DFT results

compound  space group  method  result
Li2Cd2O3  C2/m  r²SCAN  unit-cell volume 165.9 Å³; number of atoms in the cell 14
GaAl2N2Sb  I-4m2  GGA-PBEsol  volume of the unit cell 189.4 Å³; number of atoms in the cell 12
SO2  Aea2  HSE06+D3  conventional cell volume 227.9 Å³; number of atoms in the cell 12
CoGeTe2  C2/m  DFT-LDA  volume of the unit cell (8 atoms) 159.8 Å³
hexagonal Laves phase ScOs2  -  BLYP  unit cell volume 208.7 Å³; number of atoms in the cell 12
In2Ga2P3As  Pm  PET-OMat-S (machine-learned potential)  cell volume 195.3 Å³; number of formula units Z 1
Nb3Ir  Pm-3n  AM05  unit cell volume 134.5 Å³; number of atoms in the cell 8; volume per atom 16.81 Å³
LiGaSe2  I-42d  r²SCAN  cell volume V (16 atoms) 373.4 Å³
Ru2Al3  I4/mmm  OFR2  volume of the conventional unit cell 134.4 Å³; number of formula units Z 2
3C-SiC  -  Tersoff (force field)  volume of the unit cell (8 atoms) 80.68 Å³
Ba2ZrHfO6  P4/mmm  GGA-PBE  unit-cell volume 150.2 Å³; number of formula units Z 1
Sc2Zn16Ga  R3m  r²SCAN  unit cell volume (hexagonal axes, Z = 3) 855.0 Å³
CaZrIr2  P4/mmm  MACE-MPA-0 (machine-learned potential)  unit cell volume (Z = 1) 77.22 Å³
Rb5P2Br2  Cmce  r2SCAN+rVV10  unit cell volume (Z = 4) 1284 Å³
Mg6TiO8  Fm-3m  HSE  conventional cell volume 597.6 Å³; number of atoms in the cell 60
Pb2ScNbO6  P4/mmm  r²SCAN  unit cell volume 134.4 Å³; number of formula units Z 1; volume per atom 13.44 Å³
rock salt LaTe  Fm-3m  r2SCAN+rVV10, at 300 K with vibrations  unit cell volume (Z = 4) 272.6 Å³
Cd2SeTe  P-4m2  GGA-PBEsol  conventional cell volume 124.2 Å³; number of formula units Z 1; volume per atom 31.06 Å³
Na2BiSbO6  R3  HSE  cell volume V (hexagonal axes) 411.3 Å³; number of formula units Z 3; volume per atom 13.71 Å³
GaAlBP3  P3m1  GGA-PBE  unit cell volume (12 atoms) 212.8 Å³; volume per atom 17.73 Å³
Ge  P21  r²SCAN  unit cell volume (16 atoms) 334.9 Å³; volume per atom 20.93 Å³
Gd2Ga9  P-62m  r²SCAN  unit cell volume (Z = 1) 217.8 Å³
Ti3Co  Immm  GGA-PBEsol  cell volume 114.8 Å³; number of atoms in the cell 8
Rb3AuBr2  Immm  r²SCAN  volume of the unit cell 501.5 Å³; number of atoms in the cell 12